{"compound": "CoAuS2 (cobalt gold sulfide)", "space_group": "#194", "system": "at T = 300 K", "method": "r2SCAN meta-GGA", "cubic forces at classical thermal displacements percent of harmonic": 15, "four phonon percent of heat carrying phonons scattering": 14, "tunnelling percent of conductivity": 0.00}
{"compound": "PdNb2O6", "space_group": "C2/c", "system": "at 600 K", "method": "r2SCAN meta-GGA", "cubic forces at classical thermal displacements percent of harmonic": 21, "four phonon percent of heat carrying phonons scattering": 10, "tunnelling percent of conductivity": 22}
{"compound": "ramsdellite MnO2", "space_group": "#62", "system": "at T = 300 K", "method": "r2SCAN+U", "cubic forces at classical thermal displacements percent of harmonic": 12, "four phonon percent of heat carrying phonons scattering": 2, "tunnelling percent of conductivity": 0.00}
{"compound": "beta-TeI", "space_group": "#12", "system": "at T = 300 K", "method": "r2SCAN+rVV10", "cubic forces at classical thermal displacements percent of harmonic": 21, "four phonon percent of heat carrying phonons scattering": 15, "tunnelling percent of conductivity": 7}